{"compound": "triclinic Ag3V2O8", "space_group": "P-1, no. 2", "method": "r²SCAN+U", "unit-cell volume (Z = 1) [Å³]": 186.3, "volume per atom [Å³]": 14.33}
{"compound": "hexagonal Ni2InSn", "space_group": "P63/mmc, no. 194", "method": "HSE", "unit-cell volume (Z = 2) [Å³]": 127.0}
{"compound": "tetragonal Sc4AuAl3", "space_group": "P4/mmm, no. 123", "method": "r²SCAN", "unit-cell volume (Z = 1) [Å³]": 154.6}
{"compound": "hexagonal ThMg35B72", "space_group": "P6/mmm, no. 191", "method": "r²SCAN", "unit-cell volume [Å³]": 1049, "number of formula units Z": 1}
{"compound": "Mg7S3Te4", "space_group": "R3m", "method": "r²SCAN", "unit-cell volume (hexagonal axes, 42 atoms) [Å³]": 1201}
{"compound": "rhombohedral Cu3Cr3Te8", "space_group": "R-3m, no. 166", "method": "r²SCAN", "unit-cell volume (hexagonal axes) [Å³]": 1045, "number of formula units Z": 3}
{"compound": "CrThN2", "space_group": "P4/mmm", "method": "r²SCAN", "unit-cell volume (4 atoms) [Å³]": 52.64}
{"compound": "Nb2PtS4Se2", "space_group": "P3m1", "method": "rVV10", "unit-cell volume (9 atoms) [Å³]": 188.7}